{"formula": "tetragonal Li12Ca2La2Te3", "sg": "P4/nmm", "case": "wavelength: 800, thickness: 10", "xc": "PBEsol, from the optical spectrum", "conduction-electron plasma energy [eV]": 3.47}
{"formula": "InGaAs2(100) [P-4m2] [zincblende (110)]/CdSe(110) [F-43m] heterointerface", "xc": "HSE", "remark": "not checked against measurements", "VBM of InGaAs2 relative to CdSe [eV]": 0.91, "CBM of InGaAs2 relative to CdSe [eV]": 0.11}
{"formula": "SrO2", "sg": "Cmcm", "case": "+2% biaxial strain in the (001) plane, other dimensions held", "xc": "HSE06+BSE", "binding energy of the lowest Q = 0 exciton [eV]": 2.762}
{"formula": "Cd2Zn4SeS5", "sg": "P1", "xc": "HSE", "theoretical E_gap [eV]": 2.65}
{"formula": "orthorhombic HfZrZn", "sg": "Fmmm", "xc": "r²SCAN", "shear modulus [GPa]": 33.3, "Young's modulus E [GPa]": 90.9, "Poisson ratio": 0.36, "theoretical density [g/cm^3]": 9.46, "hydrostatic bulk modulus [GPa]": 111, "AU": 3.0}
{"formula": "orthorhombic Mg6ZnGa2", "sg": "Immm", "xc": "r²SCAN", "avg. Bader charge (Mg) [e]": 1.41, "avg. Bader charge (Zn) [e]": -2.69, "avg. Bader charge (Ga) [e]": -2.90}
{"formula": "orthorhombic Ti5Ni6Zn", "sg": "Immm", "xc": "r²SCAN", "Ti 3d projected DOS at the Fermi level (states/eV per Ti atom)": 1.13, "Ni 3d projected DOS at the Fermi level (states/eV per Ni atom)": 0.51, "Zn 3d projected DOS at the Fermi level (states/eV per Zn atom)": 0.012}
{"formula": "VWRhPt", "sg": "Pmmm", "xc": "r²SCAN", "average volume per atom [Å3/atom]": 14.3}
{"formula": "monoclinic HfZrTiPd4As4", "sg": "Pm", "case": "at 300 kelvin", "xc": "r²SCAN", "remark": "metallic, and in good metals electrons carry most of the heat; the lattice part leaves out scattering by electrons, so may be too high", "phonon thermal conductivity along the a axis [W/mK]": 2.4, "κ_lat (b axis) [W/mK]": 3.1, "κph ∥ c [W/mK]": 3.1}
{"formula": "amorphous 60.4TiO2-29.7HfO2-9.9Al2O3 (mol%)", "xc": "r²SCAN+rVV10", "remark": "a learned potential made the glass", "average Z*(Al) [e]": 3.18, "average Z*(Hf) [e]": 5.21, "average Z*(O) [e]": -2.45, "average Z*(Ti) [e]": 4.89}
{"formula": "monoclinic Sc2HBr3", "sg": "C2/m", "xc": "r²SCAN+rVV10", "Sc 3d projected DOS at the Fermi level (states/eV per Sc atom)": 0.68, "H 1s projected DOS at the Fermi level (states/eV per H atom)": 0.00, "Br 4p projected DOS at the Fermi level (states/eV per Br atom)": 0.034}
{"formula": "trigonal TlPbMn2Cl8", "sg": "P-3", "xc": "r²SCAN+U+rVV10", "net magnetic moment μ [μB per atom]": 0.75}